Simulation summary

- Sc₆GeTe₃Se₂ (space group C2/m, monoclinic): r2SCAN DOS(EF) (with SOC) 0.50 per eV per atom
- La10Bi3Te3 (space group P-62m): r²SCAN+rVV10 DOS(EF) (with SOC) 0.69 per eV per atom
- Sr₃La₃ScTe₈ (space group R3̄m, rhombohedral): r²SCAN+rVV10 DOS(EF) (with SOC) 0.38 per eV per atom
- NdPt₃B (space group P4mm, tetragonal): r2SCAN DOS(EF) (with SOC) 0.12 per eV per atom
- Zr₂SnN (space group P6₃/mmc, hexagonal): r2SCAN DOS(EF) (with SOC) 0.42 per eV per atom
- LaRh₆Si₃Sb (space group P6̄m2, hexagonal): r2SCAN DOS(EF) (with SOC) 0.42 per eV per atom
- TiFeCoSn (space group F4̄3m, cubic): r2SCAN DOS(EF) (with SOC) 0.32 per eV per atom
- BiSn₃Se₆ (space group P2₁/m, monoclinic): r²SCAN+rVV10 DOS(EF) (with SOC) 0.17 per eV per atom
- Zr₃NiIr₂Zn₂Ga (space group Amm2, orthorhombic): r2SCAN DOS(EF) (with SOC) 0.62 per eV per atom
- Ti₆ZnTe₂ (space group P6̄2m, hexagonal): r2SCAN DOS(EF) (with SOC) 0.46 per eV per atom
- Fe₂Bi₃ (space group R3̄c, rhombohedral): r2SCAN DOS(EF) (with SOC) 0.56 per eV per atom
- Ca₂HfPt₇P₃ (space group I4̄m2, tetragonal): r2SCAN DOS(EF) (with SOC) 0.34 per eV per atom, atomization energy per atom with SOC 5.43 eV/atom